Calculated properties

r²SCAN+rVV10 gives monoclinic Cl8 Cs2 Hg2 Pd1 (C2/m, no. 12) a unit cell volume of 749.1 Å³ and a number of atoms in the cell of 26. MACE-MPA-0+D3(BJ) (machine-learned potential) predicts that KAgSe (P4/nmm) has a unit cell volume of 150.0 Å³, a number of formula units Z of 2 and a volume per atom of 25.00 Å³. PET-OMAD-S (machine-learned potential) gives germanium disulfide-II a unit cell volume (Z = 4) of 281.2 Å³ and a volume per atom of 23.43 Å³. DFT (r2SCAN) predicts that orthorhombic B2 Ir2 Pr1 (Fddd, no. 70) has a unit cell volume of 605.6 Å³, a number of atoms in the cell of 40 and a volume per atom of 15.14 Å³. PET-MAD-S 1.6 (machine-learned potential) predicts that orthorhombic Al3 P2 Sb1 (Imm2, no. 44) has a unit cell volume (Z = 2) of 278.2 Å³. r²SCAN+D3(BJ) predicts that BiSbS3 (Immm) has a unit cell volume (20 atoms) of 491.0 Å³. rVV10 predicts that trigonal Hf2 S3 Se3 Zr1 (P3m1, no. 156) has a unit cell volume (9 atoms) of 219.0 Å³. r²SCAN+U predicts that orthorhombic Ba4 Cr1 La1 O15 Ti4 (Cmmm, no. 65) has a unit cell volume (Z = 2) of 628.0 Å³. DFT (PBEsol) predicts that hexagonal WO3 (P6/mmm) has a unit cell volume (12 atoms) of 181.0 Å³. DFT (r2SCAN) predicts that tetragonal Hf2 P3 Si1 (P-4m2, no. 115) has a unit cell volume (6 atoms) of 98.34 Å³. DFT (r2SCAN) predicts that tetragonal ordered HfGe0.5Si0.5O4 (I-4, no. 82) has a unit cell volume of 240.7 Å³ and a number of atoms in the cell of 24. AM05 predicts that cubic vanadium monoxide (remark: not the ground state; doubtful) has a unit cell volume of 70.85 Å³, a number of formula units Z of 4 and a volume per atom of 8.856 Å³. hybrid DFT (HSE06) predicts that Cd2TeSe (P-4m2) has a unit cell volume of 128.1 Å³ and a number of atoms in the cell of 4. PET-OMAD-S (machine-learned potential) gives tetragonal Cu1 Sb3 Ta2 (P-4m2, no. 115) a unit cell volume of 115.4 Å³ and a number of formula units Z of 1. DFT (r2SCAN) predicts that rhombohedral F6 Hg1 Tl2 (R-3m, no. 166) has a unit cell volume (hexagonal axes) of 1048 Å³ and a number of atoms in the cell of 54. DFT (PBE) predicts that trigonal ordered Ge0.75Si0.25 (P3m1, no. 156) has a unit cell volume (8 atoms) of 183.6 Å³. DFT (r2SCAN) predicts that triclinic Ca3 Rh1 Sr1 (P-1, no. 2) has a unit cell volume (Z = 2) of 360.2 Å³. DFT (PBEsol) gives tetragonal Cu8 Gd1 Yb3 (P-4m2, no. 115) a unit cell volume of 188.4 Å³ and a number of formula units Z of 1. DFT (PBEsol) gives brookite titanium dioxide (Pbca, no. 61) a unit cell volume (24 atoms) of 255.7 Å³. SevenNet-l3i5 (machine-learned potential) predicts that tetragonal Cl1 I3 N4 U4 (I4mm, no. 107) has a unit cell volume of 607.7 Å³ and a number of formula units Z of 2. MACE-MPA-0 (machine-learned potential) gives KTaO3 (Pm-3m) a unit cell volume of 65.47 Å³ and a number of atoms in the cell of 5. DFT (PBEsol) gives Mn2IrRu2PtAl2 (P-4m2) a unit cell volume of 106.6 Å³ and a number of formula units Z of 1. PET-OMat-S (machine-learned potential) gives Cr3Ga (Pm-3n) a unit cell volume (Z = 2) of 96.68 Å³. SevenNet-l3i5 (machine-learned potential) predicts that monoclinic Ag3 Cu9 Sn4 (Pm, no. 6) has a unit cell volume (Z = 1) of 251.6 Å³. hybrid DFT (HSE06) gives monoclinic potassium nitrite (Cm, no. 8) a unit cell volume of 152.2 Å³, a number of atoms in the cell of 8 and a volume per atom of 19.03 Å³. DFT (r2SCAN) predicts that cubic Ir1 Zn7 (Fm-3m, no. 225) has a unit cell volume (32 atoms) of 440.3 Å³ and a volume per atom of 13.76 Å³. WC predicts that monoclinic Ca1 O6 Pb1 Ti1 Zr1 (Pm, no. 6) has a unit cell volume of 133.6 Å³ and a number of atoms in the cell of 10. PET-OMat-S (machine-learned potential) predicts that monoclinic Ge2 Si2 Ti1 V1 (C2, no. 5) has a unit cell volume (Z = 2) of 173.5 Å³. DFT (LDA) gives PbTa2O6 (P-31m) a unit cell volume of 124.6 Å³ and a number of formula units Z of 1. r²SCAN+D3(BJ)-ATM gives tetragonal Cd1 Te3 Zn2 (I-4m2, no. 119) a unit cell volume (12 atoms) of 363.2 Å³. DFT (PBEsol) gives orthorhombic Br1 H1 In1 (Immm, no. 71) a unit cell volume (Z = 4) of 312.8 Å³. DFT (r2SCAN) predicts that orthorhombic Cu2 Se3 Si1 (Cmc2_1, no. 36) has a unit cell volume (Z = 4) of 496.9 Å³ and a volume per atom of 20.70 Å³.